DFT results

formula; symmetry; system; theory; remark; result; experiment
NdNi2As2; I4/mmm; -; a learned potential, quasi-harmonic to first order, on a structure that the potential relaxed and DFT didn't; -; "αL (directional avg., 300 K, ML potential) 15.3 ×10⁻⁶ K⁻¹; MLIP-predicted mean CLTE, 300 K to 1000 K 15.8 ×10⁻⁶ K⁻¹; MLIP-predicted mode-averaged Gruneisen parameter at T = 300 K 2.32; (∂P/∂T)_V at 300 K from a machine-learned interatomic potential 5.57 MPa/K; MLIP-predicted coefficient of thermal expansion αa at 300 K 16.8 ×10⁻⁶ K⁻¹; αb (300 K, MLIP) 16.8 ×10⁻⁶ K⁻¹"; -
AlBNAs; #160; -1% biaxial strain in the (0001) plane; revPBE; -; mean atomic volume 12.6 Å³/atom; -
PtSiS; #31; -; HSE06; -; calculated E_gap 1.08 eV; -
L12 ScGa3; #221; -; r2SCAN; -; lowest q = 0 optical phonon frequency ν_opt (minus sign if imaginary) 126.7 cm-1; -
SrNi4Ge3; #123; -; r2SCAN; -; "mass density 7.08 g/cc; cohesive energy per atom 4.35 eV per atom; electronic density of states at the Fermi level N(EF) 0.60 per eV per atom"; -
1T-MoS2; -; -; PBEsol; -; calculated E_gap 0.00 eV; -
Rb4RaAs2; #62; -; r2SCAN+rVV10; -; "mass density 4.16 g/cc; ΔE vs. competing phases 4 meV per atom; cohesive energy per atom 2.21 eV per atom"; -
TiAlN2; #115; -; optB88-vdW; -; "density of electronic states g(E) within roughly 0.2 eV on either side of the Fermi level 0.573 states/eV per atom; average Fermi velocity 2.978 10⁵ m/s"; -
MgGeN2; #160; -; PBEsol; -; lowest q = 0 optical phonon frequency ν_opt (minus sign if imaginary) 152.3 cm-1; -
BaFCl; #129; -; PW91; -; directionally averaged hole effective mass (harmonic mean) 1.476 m_e; -
NbC; #194; on the lattice of NbN; WC; -; density of electronic states g(E) within roughly 0.2 eV on either side of the Fermi level 0.529 states/eV per atom; -
Th2Bi; #139; -; r2SCAN+rVV10; -; "mass density 11.79 g/cc; cohesive energy per atom 5.65 eV per atom; electronic density of states at the Fermi level N(EF) 0.71 per eV per atom"; -
BeHgS2; #115; -; SCAN; doubtful: it includes the strain energy of another functional's geometry; energy relative to the composition-weighted average of HgS and BeS in their F-43m forms 85.07 meV per atom; -
Hf3V2Ir3; #193; -; a learned potential, which relaxed it where DFT didn't; -; "equilibrium volume predicted by a machine-learned interatomic potential 16.71 Å³/atom; formation energy after relaxation with a machine-learned potential only -0.730 eV per atom; ML-potential energy above competing phases at the potential's own optimised structure 75 meV per atom"; -
TiWVC; #186; -; PBEsol; -; "mass density 9.541 g/cc; average distance from each atom to its closest neighbor 2.267 Å; a 2.919 Å; unit cell dimension c 13.90 Å; mean distance d_avg of the 12 nearest atoms from the V site 2.856 Å"; -
Rb2KAsF6; #225; -; PBEsol; -; directionally averaged hole effective mass (harmonic mean) 1.929 m_e; -
CsNi2Se2; #65; -; r2SCAN; -; "mass density 5.77 g/cc; ΔE vs. competing phases 75 meV per atom; cohesive energy per atom 3.64 eV per atom; electronic density of states at the Fermi level N(EF) 0.55 per eV per atom"; -
antifluorite K2O; Fm-3m; -; PBE; -; "mass density 2.30 g/cc; ΔE vs. competing phases -154 meV per atom; cohesive energy per atom 2.63 eV per atom"; density = 2.32 g/cm³ (CaF2 type), cohesive energy = 188.8 kcal/mol, or 2.729 eV per atom
+0%-strained GaN heterostructure with four AlN and then three GaN monolayers, a top layer of NbN and indium in plane 2 of the channel; -; -; LDA; planes in order from the GaN; "sheet carrier density 6.58 10¹²/cm²; barrier height (mean) 1.45 eV; smallest buckling amplitude among the nitride planes 0.55 Å; depth of the confined electron gas 3.56 Å; energy difference between subbands 0.806 eV"; -
CdZn5O6; #156; P_O defect (site 4 of 6), 1 in 18; LDA; doubtful: it includes the strain energy of another functional's geometry; substitutional energy 4.89 eV; -
MoZrSe4; -; two-dimensional (2D) nanosheet, on the lattice of MoReSe4; PW91; -; calculated E_gap 0.00 eV; -
GaAl2BN4; #121; +1.6% biaxial strain in the (100) plane; PBEsol; -; mean atomic volume 9.5 Å³/atom; -
Li4ZrTiO6; #5; -; r2SCAN; -; magnetic moment 0.00 μB per atom; -
HfZrS2Te2; #6; two-dimensional (2D) nanosheet, 2 layers; PBE+D3(BJ); -; cleavage energy Ecl 0.46 J m⁻²; -